Formula	Symmetry	System	Functional	off-diagonal share of the lattice thermal conductivity at 300 K in an MLIP-based BTE calculation [%]	MLIP-BTE ratio of four-phonon to total scattering for heat-conducting modes at T = 300 K [%]	Thermal-conductivity-weighted median phonon mean free path at 300 K from the BTE with a machine-learning interatomic potential [nm]	Lattice thermal conductivity along the a axis at 300 K from the Boltzmann transport equation with a machine learning interatomic potential [W/mK]	Lattice contribution to the thermal conductivity along b at 300 K (Boltzmann transport, ML interatomic potential) [W/mK]	Lattice thermal conductivity along the c axis at 300 K (BTE, MLIP) [W/mK]
cubic VPtAl	F-43m, cubic	temperature: 300	Boltzmann equation in PET-MAD, on a structure that the potential relaxed and DFT didn't	0.53	4.2	243.5	25.26	25.26	25.26
orthorhombic La2ZnO4	Pnma, orthorhombic	temperature: 300	Boltzmann equation in PET-MAD, on a structure that the potential relaxed and DFT didn't	13.37	7.4	22.0	2.82	4.18	1.97
Ga3PO7	R3m	temperature: 300	Boltzmann equation in PET-MAD, on a structure that the potential relaxed and DFT didn't	6.81	29.6	24.9	4.99	4.99	5.35
Cu2GaAlSe4	I-42m	temperature: 300	Boltzmann equation in PET-MAD, on a structure that the potential relaxed and DFT didn't	1.90	17.8	136.5	7.03	7.03	5.70